First-principles data

Q: What does r2SCAN+U give for orthorhombic RaMnF₅ in P2₁2₁2₁, orthorhombic?
A: The electrons per atom (filled shells, Mn 3d) is 4.8, the band centre from the valence band top (filled shells, Mn 3d) is -3.77 eV, the electrons per atom (filled shells, F 2p) is 5.7 and the band centre from the valence band top (filled shells, F 2p) is -3.69 eV.

Q: What does r²SCAN give for rhombohedral Hf₂V₃Mn in R-3m, rhombohedral?
A: The electrons per atom (filled shells, Hf 5d) is 3.2, the band centre from the Fermi level (filled shells, Hf 5d) is -1.43 eV, the electrons per atom (filled shells, V 3d) is 3.9, the band centre from the Fermi level (filled shells, V 3d) is -1.37 eV, the electrons per atom (filled shells, Mn 3d) is 5.8 and the band centre from the Fermi level (filled shells, Mn 3d) is -2.13 eV.

Task: estimate the r2SCAN+U result for triclinic BaTi₈O₁₆ in P-1, triclinic.
Answer: electrons per atom (filled shells, Ba 5p) 5.9, band centre from the valence band top (filled shells, Ba 5p) -13.40 eV, electrons per atom (filled shells, Ti 3d) 1.9, band centre from the valence band top (filled shells, Ti 3d) -5.49 eV, electrons per atom (filled shells, O 2p) 4.9 and band centre from the valence band top (filled shells, O 2p) -5.00 eV

Task: estimate the r²SCAN result for rhombohedral Li₃Y₃PaS₈ in R-3m, rhombohedral.
Answer: electrons per atom (filled shells, Y 4d) 1.7, electrons per atom (filled shells, Pa 6d) 2.5, electrons per atom (filled shells, Pa 5f) 1.8, band centre from the valence band top (filled shells, Pa 5f) -1.43 eV, electrons per atom (filled shells, S 3p) 4.8 and band centre from the valence band top (filled shells, S 3p) -3.80 eV

Q: What does r²SCAN give for orthorhombic Bi₃PtO₇ in C222₁, orthorhombic?
A: The electrons per atom (filled shells, Bi 6s) is 1.8, the band centre from the Fermi level (filled shells, Bi 6s) is -8.98 eV, the electrons per atom (filled shells, Bi 6p) is 1.3, the band centre from the Fermi level (filled shells, Bi 6p) is -4.56 eV, the electrons per atom (filled shells, Pt 5d) is 7.5 and the band centre from the Fermi level (filled shells, Pt 5d) is -4.44 eV.

Task: estimate the r2SCAN+rVV10 result for monoclinic C₁₇H₁₅BrOS in P2₁, monoclinic.
Answer: electrons per atom (filled shells, C 2p) 2.8, band centre from the valence band top (filled shells, C 2p) -5.13 eV, electrons per atom (filled shells, H 1s) 0.7, band centre from the valence band top (filled shells, H 1s) -5.69 eV, electrons per atom (filled shells, O 2p) 4.1 and band centre from the valence band top (filled shells, O 2p) -5.79 eV

Task: estimate the r²SCAN result for trigonal ScPd₂ZnGa₂ in P-3m1, trigonal.
Answer: electrons per atom (filled shells, Ga 4s) 1.3, band centre from the Fermi level (filled shells, Ga 4s) -6.81 eV, electrons per atom (filled shells, Ga 4p) 2.5 and band centre from the Fermi level (filled shells, Ga 4p) -3.26 eV

Task: estimate the r2SCAN+rVV10 result for cubic Cs₄PbGe₃Br₁₂ in Im-3m, cubic.
Answer: electrons per atom (filled shells, Cs 5p) 6.0, band centre from the valence band top (filled shells, Cs 5p) -8.73 eV, electrons per atom (filled shells, Pb 6s) 1.9, band centre from the valence band top (filled shells, Pb 6s) -7.94 eV, electrons per atom (filled shells, Pb 6p) 1.5 and electrons per atom (filled shells, Ge 4s) 1.9

Q: What does r²SCAN give for Co3NiGa4 in P4/mmm?
A: The electrons per atom (filled shells, Ga 4p) is 2.4 and the band centre from the Fermi level (filled shells, Ga 4p) is -4.75 eV.

Task: estimate the r2SCAN+rVV10 result for triclinic C₁₂H₁₁BrO₄S in P-1, triclinic.
Answer: electrons per atom (filled shells, C 2p) 2.7, band centre from the valence band top (filled shells, C 2p) -5.25 eV, electrons per atom (filled shells, H 1s) 0.7, band centre from the valence band top (filled shells, H 1s) -5.72 eV, electrons per atom (filled shells, O 2p) 4.4 and band centre from the valence band top (filled shells, O 2p) -4.23 eV

Task: estimate the r²SCAN result for orthorhombic La₃Zn₃Sn₂ in Cmcm, orthorhombic.
Answer: electrons per atom (filled shells, La 5d) 2.3, band centre from the Fermi level (filled shells, La 5d) -1.60 eV, electrons per atom (filled shells, La 4f) 0.1, band centre from the Fermi level (filled shells, La 4f) -1.26 eV, electrons per atom (filled shells, Zn 3d) 9.9 and band centre from the Fermi level (filled shells, Zn 3d) -7.19 eV

Q: What does r²SCAN give for trigonal RbPtIrO₆ in P312, trigonal?
A: The electrons per atom (filled shells, Rb 4p) is 6.0, the band centre from the valence band top (filled shells, Rb 4p) is -9.28 eV, the electrons per atom (filled shells, Pt 5d) is 7.3, the band centre from the valence band top (filled shells, Pt 5d) is -4.70 eV, the electrons per atom (filled shells, Ir 5d) is 6.1 and the band centre from the valence band top (filled shells, Ir 5d) is -4.99 eV.

Q: What does r²SCAN give for Sc4Sb3As in Cmmm?
A: The electrons per atom (filled shells, As 4s) is 1.6, the band centre from the Fermi level (filled shells, As 4s) is -10.87 eV, the electrons per atom (filled shells, As 4p) is 4.1 and the band centre from the Fermi level (filled shells, As 4p) is -2.76 eV.

Q: What does r2SCAN+rVV10 give for BaTi8S16 in P-3m1?
A: The electrons per atom (filled shells, Ba 5p) is 6.0, the band centre from the Fermi level (filled shells, Ba 5p) is -13.78 eV, the electrons per atom (filled shells, Ti 3d) is 2.6, the electrons per atom (filled shells, S 3p) is 4.6 and the band centre from the Fermi level (filled shells, S 3p) is -3.57 eV.

Task: estimate the r²SCAN result for Sc3PdCu8 in P3m1.
Answer: electrons per atom (filled shells, Sc 3d) 1.9, band centre from the Fermi level (filled shells, Sc 3d) -2.24 eV, electrons per atom (filled shells, Pd 4d) 9.4, band centre from the Fermi level (filled shells, Pd 4d) -3.00 eV, electrons per atom (filled shells, Cu 3d) 9.7 and band centre from the Fermi level (filled shells, Cu 3d) -3.31 eV

Task: estimate the r2SCAN+U result for triclinic Na₄NiTeO₆ in P-1, triclinic.
Answer: electrons per atom (filled shells, O 2p) 5.2 and band centre from the valence band top (filled shells, O 2p) -2.33 eV

Task: estimate the r²SCAN result for monoclinic Ni₂Pt₃Zn₄ in C2/m, monoclinic.
Answer: electrons per atom (filled shells, Ni 3d) 9.0, band centre from the Fermi level (filled shells, Ni 3d) -1.47 eV, electrons per atom (filled shells, Pt 5d) 9.3, band centre from the Fermi level (filled shells, Pt 5d) -3.51 eV, electrons per atom (filled shells, Zn 3d) 10 and band centre from the Fermi level (filled shells, Zn 3d) -7.46 eV

Task: estimate the r2SCAN+rVV10 result for tetragonal europium oxybromide (EuOBr) in P4/nmm, tetragonal.
Answer: electrons per atom (filled shells, Eu 5d) 1.2, band centre from the Fermi level (filled shells, Eu 5d) -2.76 eV, electrons per atom (filled shells, Eu 4f) 6.2, band centre from the Fermi level (filled shells, Eu 4f) -1.18 eV, electrons per atom (filled shells, O 2p) 4.7 and band centre from the Fermi level (filled shells, O 2p) -2.35 eV

Task: estimate the r²SCAN result for orthorhombic Rh₄Ga₂₁ in Cmce, orthorhombic.
Answer: electrons per atom (filled shells, Rh 4d) 8.3, band centre from the Fermi level (filled shells, Rh 4d) -3.29 eV, electrons per atom (filled shells, Ga 4s) 1.1, band centre from the Fermi level (filled shells, Ga 4s) -6.36 eV, electrons per atom (filled shells, Ga 4p) 1.9 and band centre from the Fermi level (filled shells, Ga 4p) -4.13 eV

Task: estimate the r2SCAN+rVV10 result for C12H8N2O7S in Cc.
Answer: electrons per atom (filled shells, N 2p) 1.9, band centre from the valence band top (filled shells, N 2p) -7.29 eV, electrons per atom (filled shells, S 3p) 1.5 and band centre from the valence band top (filled shells, S 3p) -6.99 eV

Q: What does r²SCAN give for monoclinic Eu₃NbO₆ in P2₁/c, monoclinic?
A: The electrons per atom (filled shells, Eu 5d) is 0.9, the band centre from the valence band top (filled shells, Eu 5d) is -4.94 eV, the electrons per atom (filled shells, Eu 4f) is 6.7, the band centre from the valence band top (filled shells, Eu 4f) is -0.46 eV, the electrons per atom (filled shells, Nb 4d) is 2.5 and the band centre from the valence band top (filled shells, Nb 4d) is -6.10 eV.

Q: What does r²SCAN give for tetragonal Zr₁₂AgAl₃ in P4/mmm, tetragonal?
A: The electrons per atom (filled shells, Zr 4d) is 3.1, the band centre from the Fermi level (filled shells, Zr 4d) is -1.46 eV, the electrons per atom (filled shells, Ag 4d) is 9.7, the band centre from the Fermi level (filled shells, Ag 4d) is -4.96 eV, the electrons per atom (filled shells, Al 3p) is 2.4 and the band centre from the Fermi level (filled shells, Al 3p) is -2.22 eV.

Task: estimate the r2SCAN+U result for monoclinic Na₂Co(CO₃)(SO₄) in P2₁, monoclinic.
Answer: electrons per atom (filled shells, Co 3d) 7.2, band centre from the valence band top (filled shells, Co 3d) -2.82 eV, electrons per atom (filled shells, C 2p) 1.4, band centre from the valence band top (filled shells, C 2p) -6.07 eV, electrons per atom (filled shells, S 3p) 1.2 and band centre from the valence band top (filled shells, S 3p) -7.71 eV

Task: estimate the r2SCAN+rVV10 result for C24H40CoN2Si2 in P-1.
Answer: electrons per atom (filled shells, N 2p) 3.1, band centre from the valence band top (filled shells, N 2p) -5.82 eV, electrons per atom (filled shells, H 1s) 0.6, band centre from the valence band top (filled shells, H 1s) -6.83 eV, electrons per atom (filled shells, Co 3d) 7.6 and band centre from the valence band top (filled shells, Co 3d) -2.31 eV

Q: What does r²SCAN give for MgGa4O7 in C2/c?
A: The electrons per atom (filled shells, Ga 4s) is 0.5, the band centre from the valence band top (filled shells, Ga 4s) is -5.36 eV, the electrons per atom (filled shells, Ga 4p) is 0.7, the band centre from the valence band top (filled shells, Ga 4p) is -3.13 eV, the electrons per atom (filled shells, O 2p) is 5.0 and the band centre from the valence band top (filled shells, O 2p) is -2.09 eV.

Task: estimate the r²SCAN result for tetragonal Ti₄CrGe₃ in I4/mcm, tetragonal.
Answer: electrons per atom (filled shells, Ti 3d) 3.0, band centre from the Fermi level (filled shells, Ti 3d) -1.61 eV, electrons per atom (filled shells, Cr 3d) 5.1, band centre from the Fermi level (filled shells, Cr 3d) -2.21 eV, electrons per atom (filled shells, Ge 4s) 1.4 and band centre from the Fermi level (filled shells, Ge 4s) -9.28 eV

Task: estimate the r²SCAN result for SbAs2P in P4mm.
Answer: electrons per atom (filled shells, Sb 5s) 1.8, band centre from the Fermi level (filled shells, Sb 5s) -9.22 eV, electrons per atom (filled shells, Sb 5p) 2.8, band centre from the Fermi level (filled shells, Sb 5p) -4.25 eV, electrons per atom (filled shells, As 4s) 1.8 and band centre from the Fermi level (filled shells, As 4s) -10.84 eV

Q: What does r²SCAN give for monoclinic Ba₂Ti₃Ta₄O₁₈ in P2₁/c, monoclinic?
A: The electrons per atom (filled shells, O 2p) is 4.9 and the band centre from the valence band top (filled shells, O 2p) is -2.07 eV.

Q: What does r²SCAN give for tetragonal TiAgZn in P4/nmm, tetragonal?
A: The electrons per atom (filled shells, Ti 3d) is 3.0, the band centre from the Fermi level (filled shells, Ti 3d) is -1.25 eV, the electrons per atom (filled shells, Ag 4d) is 9.9, the band centre from the Fermi level (filled shells, Ag 4d) is -5.02 eV, the electrons per atom (filled shells, Zn 3d) is 10 and the band centre from the Fermi level (filled shells, Zn 3d) is -7.50 eV.

Task: estimate the r²SCAN result for hexagonal SrPt₃Ag₂ in P6/mmm, hexagonal.
Answer: electrons per atom (filled shells, Pt 5d) 9.2, band centre from the Fermi level (filled shells, Pt 5d) -2.65 eV, electrons per atom (filled shells, Ag 4d) 9.8 and band centre from the Fermi level (filled shells, Ag 4d) -4.83 eV

Q: What does r²SCAN give for orthorhombic CaCu₂Zn₁₀ in Fmmm, orthorhombic?
A: The electrons per atom (filled shells, Cu 3d) is 9.8, the band centre from the Fermi level (filled shells, Cu 3d) is -3.40 eV, the electrons per atom (filled shells, Zn 3d) is 10 and the band centre from the Fermi level (filled shells, Zn 3d) is -7.67 eV.

Task: estimate the r²SCAN result for orthorhombic CaCu₅Ga₇ in Imm2, orthorhombic.
Answer: electrons per atom (filled shells, Cu 3d) 9.7, band centre from the Fermi level (filled shells, Cu 3d) -3.71 eV, electrons per atom (filled shells, Ga 4s) 1.2, band centre from the Fermi level (filled shells, Ga 4s) -6.63 eV, electrons per atom (filled shells, Ga 4p) 2.4 and band centre from the Fermi level (filled shells, Ga 4p) -4.08 eV